We ran r²SCAN on Sr4GaRuO8 (Cmmm) (at 600 K) and found that its lattice thermal conductivity κ_L of an individual 100 nm crystallite along the a axis is 2.3 W m⁻¹ K⁻¹, its intragranular κ_lat along the b axis (grain size 100 nm) is 1.9 W m⁻¹ K⁻¹ and its c-axis κ_ph within one 100 nm crystallite is 2.3 W m⁻¹ K⁻¹.
When SrS2 (I4/mcm) (at 300 K) is calculated with r²SCAN, the lattice thermal conductivity κ_L of an individual 100 nm crystallite along the a axis is 3.4 W m⁻¹ K⁻¹, the intragranular κ_lat along the b axis (grain size 100 nm) is 3.4 W m⁻¹ K⁻¹ and the c-axis κ_ph within one 100 nm crystallite is 3.0 W m⁻¹ K⁻¹.
We ran r²SCAN on TiV₂Se₄ (C2/m) (calculated at 300 K) and found that its lattice thermal conductivity κ_L of an individual 100 nm crystallite along the a axis is 3.4 W m⁻¹ K⁻¹, its intragranular κ_lat along the b axis (grain size 100 nm) is 4.9 W m⁻¹ K⁻¹ and its c-axis κ_ph within one 100 nm crystallite is 3.0 W m⁻¹ K⁻¹.
When α-quartz-type boron arsenate (calculated at 600 K) is calculated with r²SCAN, the lattice thermal conductivity κ_L of an individual 100 nm crystallite along the a axis is 3.0 W m⁻¹ K⁻¹, the intragranular κ_lat along the b axis (grain size 100 nm) is 3.0 W m⁻¹ K⁻¹ and the c-axis κ_ph within one 100 nm crystallite is 5.2 W m⁻¹ K⁻¹.
We ran r²SCAN on BaSc₂(P₂O₇)₂ (P1̄) (calculated at 600 K) and found that its lattice thermal conductivity κ_L of an individual 100 nm crystallite along the a axis is 1.5 W m⁻¹ K⁻¹, its intragranular κ_lat along the b axis (grain size 100 nm) is 1.4 W m⁻¹ K⁻¹ and its c-axis κ_ph within one 100 nm crystallite is 1.4 W m⁻¹ K⁻¹.
When Al₂Sn(BO₃)₂F₂ (I4₁/amd) (calculated at 300 K) is calculated with r²SCAN, the lattice thermal conductivity κ_L of an individual 100 nm crystallite along the a axis is 2.7 W m⁻¹ K⁻¹, the intragranular κ_lat along the b axis (grain size 100 nm) is 2.7 W m⁻¹ K⁻¹ and the c-axis κ_ph within one 100 nm crystallite is 2.3 W m⁻¹ K⁻¹.
When Ni₃VO₄(AsO₄) (C2/m) (calculated at 300 K) is calculated with r2SCAN+U, the lattice thermal conductivity κ_L of an individual 100 nm crystallite along the a axis is 5.8 W m⁻¹ K⁻¹, the intragranular κ_lat along the b axis (grain size 100 nm) is 7.4 W m⁻¹ K⁻¹ and the c-axis κ_ph within one 100 nm crystallite is 7.4 W m⁻¹ K⁻¹.